Calculated properties

Q: What does r2SCAN give for trigonal osmium aluminum carbide OsAl₁₅C₈ [P3m1]?
A: The unit cell volume is 312.2 Å³ and the number of formula units Z is 1.

Q: What does PET-OMat-S (machine-learned potential) give for monoclinic Pd₃Ag₂Sn intermetallic [P2/m]?
A: The unit cell volume is 203.7 Å³ and the number of atoms in the cell is 12.

Q: What does r2SCAN give for Zr6Cu16Al7 [Fm-3m]?
A: The unit cell volume (116 atoms) is 1672 Å³.

Task: estimate the MS1 result for YNi4Sn [Cmmm].
Answer: unit cell volume (Z = 2) 178.4 Å³ and volume per atom 14.87 Å³

Task: estimate the PBEsol result for zircon-type yttrium arsenate.
Answer: unit cell volume 316.2 Å³ and number of formula units Z 4

Q: What does r2SCAN+rVV10 give for trigonal CoAuSn₂ intermetallic [P3̄m1]?
A: The unit cell volume is 76.08 Å³, the number of atoms in the cell is 4 and the volume per atom is 19.02 Å³.

Q: What does r2SCAN give for triclinic LuMoO₄Cl [P1̄]?
A: The unit cell volume (14 atoms) is 234.1 Å³.

Task: estimate the r2SCAN+SOC result for tetragonal ordered Cs₀.₅K₀.₅HCl₂ [I422].
Answer: unit cell volume (16 atoms) 439.4 Å³